First-principles data

Within r²SCAN with HSE06 band edges, an O-site vacancy in yttrium gallium garnet (Y<sub>3</sub>Ga<sub>5</sub>O<sub>12</sub>) (remark: further charges may be stable) is found to have a ZPL energy for hole capture by the +1 charge state of 2.80 eV, a lattice reorganization energy λ (h⁺ capture, initial q = +1) of 1.39 eV, an avg. phonon energy (h⁺ capture at q = +1) of 43 meV, a lower bound on the electron–phonon coupling strength (Huang–Rhys S) for hole capture at defect charge +1 of 32.3, a classical activation barrier to radiationless hole capture at a centre of charge +1 of 0.35 eV and an emission maximum assuming radiative hole capture by a center of charge +1 of 1.40 eV.
Interstitial H in CaSc2TiO6 in R3 was studied in r²SCAN with HSE06 band edges, where its ZPL energy for hole capture by the 0 charge state equals 4.10 eV, its lattice reorganization energy λ (h⁺ capture, initial q = 0) equals 1.04 eV, its avg. phonon energy (h⁺ capture at q = 0) equals 72 meV, its lower bound on the electron–phonon coupling strength (Huang–Rhys S) for hole capture at defect charge 0 equals 14.6, its classical activation barrier to radiationless hole capture at a centre of charge 0 equals 2.24 eV and its emission maximum assuming radiative hole capture by a center of charge 0 equals 3.06 eV.
Within r²SCAN with HSE06 band edges, a Ba substitutional on Cs in CsNO<sub>2</sub> (cesium nitrite) in P3<sub>1</sub>21, #152 (remark: further charges may be stable) is found to have a ZPL energy for hole capture by the 0 charge state of 2.18 eV, a lattice reorganization energy λ (h⁺ capture, initial q = 0) of 1.22 eV, an avg. phonon energy (h⁺ capture at q = 0) of 98 meV, an emission maximum assuming radiative hole capture by a center of charge 0 of 0.97 eV and an emission bandwidth at 300 K for hole capture by a center of charge 0 of 0.83 eV.
Within r²SCAN with HSE06 band edges, an O-site vacancy in Li<sub>3</sub>NbO<sub>4</sub> (lithium orthoniobate) in I-43m, #217 (24g (0.12, 0.12, 0.64)) (remark: further charges may be stable) is found to have a ZPL energy for hole capture by the +1 charge state of 3.50 eV, a lattice reorganization energy λ (h⁺ capture, initial q = +1) of 1.26 eV, an avg. phonon energy (h⁺ capture at q = +1) of 64 meV, a lower bound on the electron–phonon coupling strength (Huang–Rhys S) for hole capture at defect charge +1 of 19.5, a classical activation barrier to radiationless hole capture at a centre of charge +1 of 1.01 eV and an emission maximum assuming radiative hole capture by a center of charge +1 of 2.25 eV.
Within r²SCAN with HSE06 band edges, an Al interstitial in α-silicon nitride in P31c, #159 is found to have a zero-phonon line (ZPL) for electron capture at q = +2 of 3.44 eV, an emission peak energy for radiative electron capture in charge state +2 of 2.33 eV and a spectral width of the emission at T = 300 K (e⁻ capture, initial q = +2) of 0.67 eV.
Within r²SCAN with HSE06 band edges, O vacancy in forsterite (Mg2SiO4) in Pnma (site 8d at 0.16 0.53 0.28) (remark: further charges may be stable) is found to have a zero-phonon line (ZPL) for electron capture at q = +1 of 3.42 eV, a reorganisation energy λ for electron capture by a centre of charge +1 of 1.44 eV, an avg. phonon energy (e⁻ capture at q = +1) of 72 meV, a lower-bound Huang-Rhys factor for capture of an electron by the defect with charge +1 of 19.9, a classical energy barrier to non-radiative electron capture by the defect in charge state +1 of 0.68 eV and an emission peak energy for radiative electron capture in charge state +1 of 1.98 eV.
A F substitutional on O in NbAlBaO<sub>5</sub> in C2/c, #15 (Wyckoff site 8f, x = 0.2, y = 0.43, z = 0.9) was studied in r²SCAN with HSE06 band edges (remark: further charges may be stable), where its ZPL energy for hole capture by the 0 charge state equals 3.76 eV, its lattice reorganization energy λ (h⁺ capture, initial q = 0) equals 1.02 eV, its avg. phonon energy (h⁺ capture at q = 0) equals 82 meV, its lower bound on the electron–phonon coupling strength (Huang–Rhys S) for hole capture at defect charge 0 equals 12.4, its classical activation barrier to radiationless hole capture at a centre of charge 0 equals 1.82 eV and its emission maximum assuming radiative hole capture by a center of charge 0 equals 2.73 eV.
A Zr substitutional on Y in CuYOSe in P4/nmm, #129 was studied in r²SCAN with HSE06 band edges, where its ZPL energy for hole capture by the 0 charge state equals 1.79 eV, its lattice reorganization energy λ (h⁺ capture, initial q = 0) equals 0.60 eV, its avg. phonon energy (h⁺ capture at q = 0) equals 22 meV, its classical activation barrier to radiationless hole capture at a centre of charge 0 equals 0.60 eV, its emission maximum assuming radiative hole capture by a center of charge 0 equals 1.19 eV and its emission bandwidth at 300 K for hole capture by a center of charge 0 equals 0.43 eV.
A Nb substitutional on Sn in ZnSnSb<sub>2</sub> (zinc tin antimonide) in I-42d, #122 was studied in r²SCAN+rVV10 with HSE06 band edges, where its zero-phonon line (ZPL) for electron capture at q = 0 equals 0.37 eV, its reorganisation energy λ for electron capture by a centre of charge 0 equals 0.07 eV, its emission peak energy for radiative electron capture in charge state 0 equals 0.30 eV and its spectral width of the emission at T = 300 K (e⁻ capture, initial q = 0) equals 0.14 eV.
Cl on O's site in CaP4O11 in Cmce (site 8f at 0 0.13 0.4) was studied in r²SCAN with HSE06 band edges, where its ZPL energy for hole capture by the -1 charge state equals 3.94 eV, its lattice reorganization energy λ (h⁺ capture, initial q = -1) equals 1.83 eV, its avg. phonon energy (h⁺ capture at q = -1) equals 60 meV, its classical activation barrier to radiationless hole capture at a centre of charge -1 equals 0.60 eV, its emission maximum assuming radiative hole capture by a center of charge -1 equals 2.10 eV and its emission bandwidth at 300 K for hole capture by a center of charge -1 equals 0.86 eV.
A Sc-site vacancy in CaSc<sub>2</sub>O<sub>4</sub> (calcium scandate) in Cmcm, #63 was studied in r²SCAN with HSE06 band edges (remark: further charges may be stable), where its zero-phonon line (ZPL) for electron capture at q = -2 equals 2.65 eV, its reorganisation energy λ for electron capture by a centre of charge -2 equals 1.09 eV, its avg. phonon energy (e⁻ capture at q = -2) equals 58 meV, its lower-bound Huang-Rhys factor for capture of an electron by the defect with charge -2 equals 18.8, its classical energy barrier to non-radiative electron capture by the defect in charge state -2 equals 0.55 eV and its emission peak energy for radiative electron capture in charge state -2 equals 1.55 eV.
A N substitutional on S in PmPr<sub>2</sub>Cs<sub>3</sub>S<sub>6</sub> in C2/m, #12 (Wyckoff 8j, x = 0.23, y = 0.34, z = 0.69) was studied in r²SCAN+rVV10 with HSE06 band edges (remark: further charges may be stable), where its zero-phonon line (ZPL) for electron capture at q = 0 equals 2.03 eV, its reorganisation energy λ for electron capture by a centre of charge 0 equals 0.80 eV, its avg. phonon energy (e⁻ capture at q = 0) equals 24 meV, its lower-bound Huang-Rhys factor for capture of an electron by the defect with charge 0 equals 32.8, its classical energy barrier to non-radiative electron capture by the defect in charge state 0 equals 0.47 eV and its emission peak energy for radiative electron capture in charge state 0 equals 1.23 eV.
F on Se's site in GeAsSe in C2/m was studied in r²SCAN+rVV10 with HSE06 band edges, where its zero-phonon line (ZPL) for electron capture at q = +1 equals 0.67 eV and its classical energy barrier to non-radiative electron capture by the defect in charge state +1 equals 0.00 eV.
Within r²SCAN with HSE06 band edges, a F substitutional on O in TlVO<sub>9</sub>S<sub>2</sub> in P2<sub>1</sub>2<sub>1</sub>2<sub>1</sub>, #19 (site at 0.21 0.23 0.62, multiplicity 4, Wyckoff letter a) (remark: further charges may be stable) is found to have a ZPL energy for hole capture by the 0 charge state of 1.65 eV, a lattice reorganization energy λ (h⁺ capture, initial q = 0) of 0.79 eV, an avg. phonon energy (h⁺ capture at q = 0) of 85 meV, a classical activation barrier to radiationless hole capture at a centre of charge 0 of 0.24 eV, an emission maximum assuming radiative hole capture by a center of charge 0 of 0.86 eV and an emission bandwidth at 300 K for hole capture by a center of charge 0 of 0.63 eV.
Within r²SCAN+rVV10 with HSE06 band edges, a S substitutional on F in C<sub>22</sub>H<sub>8</sub>F<sub>8</sub> in P-1, #2 (Wyckoff site 2i, x = 0.49, y = 0.99, z = 0.35) (remark: further charges may be stable) is found to have a ZPL energy for hole capture by the -1 charge state of 1.74 eV, a lattice reorganization energy λ (h⁺ capture, initial q = -1) of 0.15 eV, an avg. phonon energy (h⁺ capture at q = -1) of 107 meV, an emission maximum assuming radiative hole capture by a center of charge -1 of 1.59 eV and an emission bandwidth at 300 K for hole capture by a center of charge -1 of 0.30 eV.
S on the Hg site in ZnHgS<sub>2</sub> in Pmn2<sub>1</sub>, #31 was studied in r²SCAN with HSE06 band edges (remark: further charges may be stable), where its zero-phonon line (ZPL) for electron capture at q = +1 equals 0.92 eV, its reorganisation energy λ for electron capture by a centre of charge +1 equals 0.49 eV, its avg. phonon energy (e⁻ capture at q = +1) equals 23 meV, its lower-bound Huang-Rhys factor for capture of an electron by the defect with charge +1 equals 21.3, its classical energy barrier to non-radiative electron capture by the defect in charge state +1 equals 0.09 eV and its emission peak energy for radiative electron capture in charge state +1 equals 0.43 eV.
Within r²SCAN+rVV10 with HSE06 band edges, a N substitutional on S in Ba<sub>6</sub>Te<sub>3</sub>SeS<sub>2</sub> in C2/m, #12 is found to have a ZPL energy for hole capture by the -1 charge state of 1.28 eV, a lattice reorganization energy λ (h⁺ capture, initial q = -1) of 0.57 eV, an avg. phonon energy (h⁺ capture at q = -1) of 14 meV, a lower bound on the electron–phonon coupling strength (Huang–Rhys S) for hole capture at defect charge -1 of 40.2, a classical activation barrier to radiationless hole capture at a centre of charge -1 of 0.22 eV and an emission maximum assuming radiative hole capture by a center of charge -1 of 0.71 eV.
Within r²SCAN with HSE06 band edges, a Co substitutional on Ti in TiSr<sub>6</sub>O<sub>8</sub> in Fm-3m, #225 (remark: further charges may be stable) is found to have a ZPL energy for hole capture by the -2 charge state of 2.85 eV, a lattice reorganization energy λ (h⁺ capture, initial q = -2) of 1.13 eV, an avg. phonon energy (h⁺ capture at q = -2) of 41 meV, a lower bound on the electron–phonon coupling strength (Huang–Rhys S) for hole capture at defect charge -2 of 27.5, a classical activation barrier to radiationless hole capture at a centre of charge -2 of 0.66 eV and an emission maximum assuming radiative hole capture by a center of charge -2 of 1.73 eV.
The O self-interstitial in YOF (yttrium oxyfluoride) in Pnma, #62 was studied in r²SCAN with HSE06 band edges, where its zero-phonon line (ZPL) for electron capture at q = 0 equals 4.49 eV and its reorganisation energy λ for electron capture by a centre of charge 0 equals 4.48 eV.
A Sb substitutional on Sn in RbSn<sub>2</sub>P<sub>3</sub>O<sub>12</sub> in R-3, #148 (6c site (0, 0, 0.34)) was studied in r²SCAN with HSE06 band edges, where its ZPL energy for hole capture by the -1 charge state equals 3.79 eV, its lattice reorganization energy λ (h⁺ capture, initial q = -1) equals 1.38 eV, its avg. phonon energy (h⁺ capture at q = -1) equals 75 meV, its classical activation barrier to radiationless hole capture at a centre of charge -1 equals 1.05 eV, its emission maximum assuming radiative hole capture by a center of charge -1 equals 2.41 eV and its emission bandwidth at 300 K for hole capture by a center of charge -1 equals 0.80 eV.
Within r²SCAN+rVV10 with HSE06 band edges, Co on Mo's site in 2H-MoTe2 in P63/mmc is found to have a ZPL energy for hole capture by the -1 charge state of 0.76 eV, a lattice reorganization energy λ (h⁺ capture, initial q = -1) of 0.03 eV, an emission maximum assuming radiative hole capture by a center of charge -1 of 0.74 eV and an emission bandwidth at 300 K for hole capture by a center of charge -1 of 0.09 eV.
Within r²SCAN with HSE06 band edges, a Cr substitutional on Ge in spinel germanium nitride (site at 0.12 0.12 0.12, multiplicity 8, Wyckoff letter a) (remark: further charges may be stable) is found to have a zero-phonon line (ZPL) for electron capture at q = +2 of 2.21 eV, a reorganisation energy λ for electron capture by a centre of charge +2 of 0.51 eV, an avg. phonon energy (e⁻ capture at q = +2) of 94 meV, a lower-bound Huang-Rhys factor for capture of an electron by the defect with charge +2 of 5.5, a classical energy barrier to non-radiative electron capture by the defect in charge state +2 of 1.39 eV and an emission peak energy for radiative electron capture in charge state +2 of 1.69 eV.
Within r²SCAN with HSE06 band edges, P vacancy in CuAu-ordered Ga2AsP in P-4m2 (remark: further charges may be stable) is found to have a zero-phonon line (ZPL) for electron capture at q = +1 of 0.96 eV, a reorganisation energy λ for electron capture by a centre of charge +1 of 0.44 eV, an avg. phonon energy (e⁻ capture at q = +1) of 13 meV, a lower-bound Huang-Rhys factor for capture of an electron by the defect with charge +1 of 33.4, a classical energy barrier to non-radiative electron capture by the defect in charge state +1 of 0.16 eV and an emission peak energy for radiative electron capture in charge state +1 of 0.52 eV.
Within r²SCAN with HSE06 band edges, S on F's site in BaCuSF in P4/nmm (remark: further charges may be stable) is found to have a zero-phonon line (ZPL) for electron capture at q = 0 of 2.61 eV.